formula & space group & functional & result \\
\hline
hexagonal LaAlSi & P-6m2 & DFT-r2SCAN & wavelength (dip in reflectance) 520 nm; reflectance (dip in reflectance) 39 % \\
monoclinic Li2Cu2IrO6 & C2/m & DFT-r2SCAN & sizes of spin moments (with spin-orbit coupling, Cu) 0.60 μB; sizes of spin moments (with spin-orbit coupling, Ir) 0.91 μB \\